We ran PET-MAD-S 1.6 (machine-learned potential) on CGeTi2 MAX phase (P63/mmc) and found that its cell volume is 106.4 Å³ and its number of atoms in the cell is 8.
We ran PET-OMAD-S (machine-learned potential) on CCr2NNb2 (P4mm) and found that its unit-cell volume is 66.84 Å³ and its number of formula units Z is 1.
When YCo4Ge2 (yttrium cobalt germanide) (P42/mnm) is calculated with DFT (PBEsol), the cell volume (14 atoms) is 187.2 Å³ and the volume per atom is 13.37 Å³.
We ran r2SCAN+rVV10 on La3BiS6 (lanthanum bismuth sulfide) (P21/m) and found that its unit cell volume is 491.4 Å³ and its number of formula units Z is 2.
We ran r2SCAN meta-GGA on Mg2In3GaO8 (magnesium indium gallium oxide) (R-3m) and found that its unit cell volume (hexagonal axes) is 511.6 Å³ and its number of formula units Z is 3.
We ran r2SCAN+SOC on TiRhPtCu intermetallic (P-1) and found that its unit cell volume is 55.13 Å³, its number of atoms in the cell is 4 and its volume per atom is 13.78 Å³.
When L12 FePd3 (Pm-3m) is calculated with r2SCAN meta-GGA, the volume of the conventional unit cell is 57.51 Å³ and the number of atoms in the cell is 4.
When iron(II) oxide (FeO) (I4/mmm) is calculated with r2SCAN+U, the unit-cell volume (4 atoms) is 41.52 Å³.
When MnFe2Pt2Co5 intermetallic (P4/mmm) is calculated with DFT (PBEsol), the volume of the unit cell is 117.1 Å³, the number of formula units Z is 1 and the volume per atom is 11.71 Å³.
When Bi8ScIr7O32 (P1) is calculated with r2SCANh, the volume of the conventional unit cell (Z = 1) is 608.6 Å³.
When Cd3SnTe4 (Pm-3m) is calculated with MACE-MPA-0 (machine-learned potential), the unit cell volume is 237.4 Å³ and the number of formula units Z is 1.
When antimony pentoxide (Sb2O5) (Cmcm) is calculated with CHGNet 0.3.0+D3(BJ) (machine-learned potential), the conventional cell volume is 389.1 Å³ and the number of formula units Z is 4.